DFT results

TiSb<sub>2</sub> contact on InAs(001) by DFT (r2SCAN) => interface energy 0.77 J/m²